Compound, Space group, System, Method, Remark, Result
Cd2Cu2Ba2S5, C2/m, at 300 K, r²SCAN, -, phonon thermal conductivity in the a direction inside one 100 nm grain 0.84 W/m·K; phonon thermal conductivity in the b direction inside one 100 nm grain 2.2 W/m·K; lattice thermal conductivity κL of an individual 100 nm crystallite along the c axis 0.76 W/m·K
Cu3Ag3P2S8, P1, "Cu_i defect, in the growth that favours it most", r2SCAN with HSE06 band edges, further charges may be stable, defect formation energy E^f for a mid-gap Fermi level 1.62 eV
MoVSi2Ge2, Aem2, -, GGA-PBEsol, -, B0 182 GPa
MnNaGe2O6, C2/c, -, r2SCAN+U, -, Curie temp. 28 K; magnetic transition temperature (MFA) 40 K; Weiss temperature 40 K; magnon energy bandwidth 8.7 meV; stiffness constant D in the magnon dispersion E = Dq² 20 meV Å²; exchange stiffness constant 0.27 pJ/m
Co3Ni4, I4/mmm, "Zn substituting for Co (next to 4 Co and 8 Ni), 16.7% Zn", GGA-PBEsol, -, average DOS within approximately ±0.4 eV of the Fermi level 1.258 states/eV per atom; spin polarization P close to the Fermi level -58.73 %; net magnetic moment of the simulation cell (spin only) 12.3 Bohr magnetons; largest single-site spin moment (m_max) 1.702 Bohr magnetons
Pt2FeGa, P4/mmm, -, r²SCAN, -, modulus of the Fe atomic spin moment with SO coupling 3.18 Bohr magnetons
NiMgGe, I4/mmm, -, r²SCAN, -, Ni quadrupolar coupling magnitude 6.46 MHz; highest NQR transition frequency for Ni 3.36 MHz; Vzz at the Ge nucleus 0.73 ×10²¹ V/m²; electric field gradient asymmetry η at the germanium nucleus 0.00; Ge quadrupolar coupling magnitude 3.44 MHz; highest NQR transition frequency for Ge 0.574 MHz
AlFeMn2Ti2, Cmcm, -, r²SCAN, -, largest local moment 2.85 Bohr magnetons; saturation magnetization 0.66 T; spin polarization ratio at the Fermi energy (absolute value) 15 %
strontium magnesium fluoride (SrMgF4), Cmc21, "O_F defect, site 4a at 0 0.08 0.57, in the growth that favours it most", r2SCAN with HSE06 band edges, further charges may be stable, defect formation energy E^f for a mid-gap Fermi level 1.52 eV
SnGaBiO5, C2/c, -, r²SCAN, -, formation energy per atom -1.71 eV per atom
LaOTe, P4/nmm, gap: HSE06, "Meep, on r2SCAN", -, reticle-induced offset in best focus between two pitches 5.9 nm; contrast of the reticle's dense line/space pattern 97.8 %
RhTi3N, Cmcm, -, r²SCAN, -, "ε″ (interband, 3 eV) 15; ε″ (interband, 5 eV) 8.7"